Computed values

* Hg₂TeAt₂ (P3): r2SCAN+rVV10 unit-cell volume (Z = 2) 423.6 Å³
* Zr2TaRu3 (Cmmm): DFT-r2SCAN cell volume V (Z = 2) 200.5 Å³
* BaPbTeO₆ (P312): DFT-PBEsol volume of the unit cell 148.7 Å³, number of atoms in the cell 9
* alpha-Ce₃Al: HSEsol unit cell volume 231.8 Å³, number of formula units Z 2
* Sb2Te2SeS (P-1): DFT-PBEsol volume of the conventional unit cell 344.0 Å³, number of atoms in the cell 12
* CaF2-type CoSi₂: DFT-r2SCAN unit cell volume (Z = 4) 150.1 Å³
* Al₃P₂As (P3m1): DFT-r2SCAN cell volume (Z = 1) 127.8 Å³
* Ba₃Sr₂Ge₃ (Cmcm): DFT-r2SCAN unit cell volume 1186 Å³, number of atoms in the cell 32
* C₁₇F₄ (P3m1): r2SCAN+rVV10 unit-cell volume (Z = 1) 229.3 Å³
* HfWO₅ (Pm): PET-OMAD-S (machine-learned potential) volume of the conventional unit cell 95.33 Å³, number of atoms in the cell 7
* LiOH (R3m): r2SCAN+D4 volume of the unit cell (hexagonal axes) 67.68 Å³, number of formula units Z 3, volume per atom 7.520 Å³
* LaCeNi2Ge4 (Amm2): DFT-r2SCAN volume of the unit cell 303.8 Å³, number of atoms in the cell 16, volume per atom 18.99 Å³